Calculated properties

Formula, Symmetry, Case, Functional, Result
InS, R-3m, -, r2SCAN+rVV10, max. phonon frequency 324 cm^-1; frequency of the uppermost LO branch as q → 0 316 cm^-1; average phonon wavenumber 182 cm^-1; Debye temp. (from avg. phonon frequency) 350 K; largest phonon band gap 88 cm^-1; zero-point vibrational energy (ZPVE) 33.9 meV atom⁻¹
cubic La3Ni4Al4, "I-43m, cubic", -, r²SCAN, bare conduction-electron plasma energy E_p 2.45 eV; lowest plasmon frequency 13.00 eV; opaque-surface solar absorptance α_sol 44 %; visible transmittance T_vis at a film thickness of 10 nm 23 %; mean imaginary dielectric constant ε₂ due to interband transitions at wavelengths of 800 to 2500 nm 33
rhombohedral PbHfS3, "R3c, rhombohedral", (0001) in-plane biaxial strain of -0.8%, r²SCAN, effective mass of electrons 0.42 m_e
rhombohedral MgCd3Cl8, "R-3m, rhombohedral", -, HSE, calculated direct band gap 5.11 eV; calculated SOC-corrected band gap 5.10 eV
orthorhombic Pt2AlCrO8, "Immm, orthorhombic", -, r²SCAN, shortest Al–O distance 1.89 Å; shortest Cr–O distance 1.89 Å; shortest Pt–O distance 1.97 Å
monoclinic CaGeO3, "C2/c, monoclinic", T/K = 300, r²SCAN, lattice thermal conductivity (κ_l) along [100] 4.4 W m⁻¹ K⁻¹; κ_lat (b axis) 3.7 W m⁻¹ K⁻¹; κ_ph ∥ c 6.3 W m⁻¹ K⁻¹
orthorhombic Sc6Pd5Au, "Cmmm, orthorhombic", -, r²SCAN, Sc 3d projected DOS at the Fermi level (states/eV per Sc atom) 0.70; Pd 4d projected DOS at the Fermi level (states/eV per Pd atom) 0.19; Au 5d projected DOS at the Fermi level (states/eV per Au atom) 0.10
hexagonal Pd6InSb, "P-6m2, hexagonal", -, r²SCAN, compression modulus 163 GPa